Simulation summary

crystal, symmetry, case, method, remark, result
NbIr, -, "(101) film, about 9 Å thick, with V for the outermost Nb", DFT-r2SCAN, doubtful, work function 4.6 eV
TlOsO₃, "R3̄, no. 148", -, r2SCAN+rVV10, -, volume 16 Å³/atom